First-principles data

At the optB88-vdW+U level, infinite-layer CaCuO2 shows a volume of the conventional unit cell of 47.09 Å³ and a number of formula units Z of 1. According to r2SCAN, La2Mg2Ag9In [No. 21] has a volume of the conventional unit cell (Z = 2) of 579.0 Å³. At the CHGNet 0.3.0 (machine-learned potential) level, InCrF4 [No. 215] shows a cell volume (Z = 1) of 114.0 Å³ and a volume per atom of 19.00 Å³. At the PBEsol level, Ag5CuSn2 [No. 6] shows a unit-cell volume (16 atoms) of 280.2 Å³ and a volume per atom of 17.51 Å³. At the SevenNet-0 (machine-learned potential) level, Sn2CdSeTe2 [No. 156] shows a cell volume (Z = 1) of 177.0 Å³. According to PBEsol, ScInZr2N4 [No. 65] has a unit-cell volume (16 atoms) of 189.8 Å³ and a volume per atom of 11.87 Å³. According to MACE-MPA-0 (machine-learned potential), PdSi [Pmmn] has a unit cell volume of 57.07 Å³, a number of atoms in the cell of 4 and a volume per atom of 14.27 Å³. According to r2SCAN+rVV10, Mg3V2O8 [No. 64] has a volume of the conventional unit cell (52 atoms) of 566.3 Å³. According to PBEsol, AlGa3N2P2 [No. 156] has a cell volume V of 123.8 Å³ and a number of atoms in the cell of 8. At the PBEsol level, LiZrIrSi [F-43m] shows a volume of the unit cell of 232.3 Å³, a number of formula units Z of 4 and a volume per atom of 14.52 Å³. According to r2SCAN+U, Tl2AgCuF8 [No. 2] has a volume of the unit cell of 171.6 Å³ and a number of formula units Z of 1. At the EAM (force field) level, FeNi3 [No. 47] shows a unit cell volume (4 atoms) of 44.28 Å³ and a volume per atom of 11.07 Å³. According to MACE-MPA-0 (machine-learned potential), CdPbSSe [No. 160] has a conventional cell volume (hexagonal axes) of 788.2 Å³, a number of formula units Z of 6 and a volume per atom of 32.84 Å³. At the PBEsol level, CuZn2GaS4 [I-42m] shows a conventional cell volume (Z = 2) of 299.7 Å³ and a volume per atom of 18.73 Å³. According to r2SCANh, Sr5PtSe4 [No. 166] has a cell volume V (hexagonal axes) of 912.9 Å³ and a number of formula units Z of 3. According to PBEsol, Ni4AgSe8 [No. 216] has a unit-cell volume of 1021 Å³, a number of formula units Z of 4 and a volume per atom of 19.63 Å³.